r2SCAN gives Ba2Mg15Ag2 (R-3m) a width of the photon-energy range with hyperbolic dispersion of 0.00 eV and an average interband ε₂ between 800 and 2500 nm of 48.
GW (G0W0@r2SCAN) gives YAuOS (Cmme, orthorhombic) (+1% (001) biaxial strain) a calculated lowest direct bandgap of 0.970 eV.
r2SCAN+rVV10 predicts that the lutetium niobate (010) (C2/c)/silicon(111) (Fd-3m) interface has a shortest distance across the interface of 1.70 Å.
r2SCAN with spin–orbit coupling gives Ti3NbCo (C2/m) a Co orbital magnetic moment (spin quantization axis along b) of 0.040 μB.
r2SCAN+D3(BJ) predicts that a C atom occupying a N lattice site (site 1 of 2) in 413 MAX phase Ti₄AlN₃ (with 16.7% carbon) has a calculated energy gap between occupied and unoccupied states of 0.000 eV.
WC gives wolframite NiWO₄ (+1.5% [010] uniaxial strain) a net magnetic moment μ of 0.33 Bohr magnetons per atom.
r2SCAN gives Ba₂Sr₁₃ (P-1, triclinic) a calculated electronic band gap of 0.00 eV.
r2SCAN predicts that pyrite-type SiAs₂ (Pa-3, cubic) has an orbital-resolved DOS at EF for Si 3p (eV⁻¹ per Si atom) of 0.019, an orbital-resolved DOS at EF for As 4s (eV⁻¹ per As atom) of 0.004 and an orbital-resolved DOS at EF for As 4p (eV⁻¹ per As atom) of 0.17.
PBEsol predicts that LaGaOS₂ (Pca2₁, orthorhombic) has a hole conductivity effective mass (directional harmonic mean) of 0.623 m0.
PBEsol+DMFT gives IrCo₅Ag₂ (Amm2, orthorhombic) a max. long-lived d moment (PM state) of 1.576 μB and a max. instantaneous d moment of 1.848 μB.
r2SCAN gives BaCaGa₂Si₂ (P6₃/mmc, hexagonal) a 5p orbital population per Ba atom (occupied states) of 5.9, a mean energy of the filled barium 5p states measured from the Fermi level of -13.84 eV, a 4s orbital population per Ga atom (occupied states) of 1.1, a mean energy of the filled gallium 4s states measured from the Fermi level of -7.51 eV, a 4p orbital population per Ga atom (occupied states) of 2.7 and a mean energy of the filled gallium 4p states measured from the Fermi level of -3.36 eV.
r2SCAN+rVV10 predicts that amorphous Ge48S47Se5 (remark: a learned potential made the glass) has a density of 3.71 g cm⁻³.
Experiment gives CaMoO3 (perovskite, Pnma) a linear thermal expansion coefficient of 11 10⁻⁶/K (300 to 1273 K, oxygen-deficient, in air, N2 or H2). r2SCAN+U predicts that CaMoO₃ (P2₁/c, monoclinic) has an a-axis CTE at 300 K of 8.6 ppm/K, a b-axis CTE at 300 K of 14.7 ppm/K and a c-axis CTE at 300 K of -0.4 ppm/K.
r2SCAN gives the 193Ir Mössbauer parameters of Co₂RhIr₉ (P4/mmm, tetragonal) an average isomer shift relative to Ir metal of 0.35 mm/s.
DD-RSH-CAM predicts that a La atom occupying a Hg lattice site in AgHg₂AlS₄ (I-42m, tetragonal) has a (0/+) CTL above the VBM of 1.99 eV and a (0/+) CTL below the CBM of 0.00 eV.
r2SCAN+rVV10 predicts that the (100) surface of V2MoO6 (P42/mnm) (4.7 Å film) (remark: doubtful: the gap is so narrow that the bands may be crossed or inverted) has a calculated electronic band gap of 0.06 eV.
r2SCAN gives a W atom occupying a Te site in amorphous Te₃₃.₃₃O₆₆.₆₇ (at.%) (arithmetic mean over sites) (remark: the same calculation in HSE06 failed its lab check; a learned potential made the glass) a (+/2+) CTL above the VBM of 2.37 eV, a (0/+) CTL above the VBM of 1.48 eV, a (-/0) CTL above the VBM of 2.27 eV, a (0/2+) CTL above the VBM of 1.93 eV, a (-/+) CTL above the VBM of 1.87 eV and a (-/2+) CTL above the VBM of 2.04 eV.
r2SCAN gives AcScO₃ (Imma, orthorhombic) a principal EFG component Vzz at the Sc site of -1.06 ×10²¹ V/m², a ηQ(Sc) of 0.07, a magnitude of the Sc quadrupole coupling constant of 5.62 MHz, a frequency of the uppermost Sc NQR line of 1.20 MHz, a principal EFG component Vzz at the Ac site of -25.0 ×10²¹ V/m² and a ηQ(Ac) of 0.77.
r2SCAN predicts that Dy₄RhIn (F-43m, cubic) has a K0 of 67 GPa.
HSE06 predicts that As substituting for Si at the NiSi(010)/Si(001) interface (1.69×10¹⁴ atoms/cm²) (remark: a nearly equal site gives another shift; an idealized interface; the same calculation in r2SCAN failed its lab check) has an energy change on moving the impurity from the main interface site to a substitutional site in the silicon interior of 0.65 eV, a solute energy relative to the main interface site (Si site, third atomic layer on the Si side) of 0.13 eV, an energy at the substitutional site in the second Si atomic layer relative to the main interface site of 0.04 eV, an energy with respect to the main interfacial site when replacing Si in the first atomic layer of silicon of 0.00 eV and an energy at the Si site in bulk NiSi relative to the main interface site of 0.81 eV.
r2SCAN gives AmSeS (P2₁/c, monoclinic) a saturation magnetisation μ_0M_s of 1.07 T and a spin polarization ratio at the Fermi level of 91 %.
r2SCAN predicts that Y2Ir4ZnGa3 (P-4m2) has a 4s orbital population per Ga atom (occupied states) of 1.2, a mean energy of the filled gallium 4s states measured from the Fermi level of -7.36 eV, a 4p orbital population per Ga atom (occupied states) of 2.3 and a mean energy of the filled gallium 4p states measured from the Fermi level of -3.56 eV.
r2SCAN+rVV10 with HSE06 band edges predicts that interstitial H in RbI3 (Pnma) (in the growth that favours it most) has an E_f(q = +1, EF = E_VBM) of 0.35 eV, an E_f(q = 0, EF = E_VBM) of 1.43 eV and an E_f(q = -1, EF = E_VBM) of 2.63 eV.
PBEsol predicts that Zr₂BC (Amm2, orthorhombic) has a transverse elastic wave velocity in the polycrystal of 4.398 km/s and a Debye temperature from elastic constants of 626.2 K.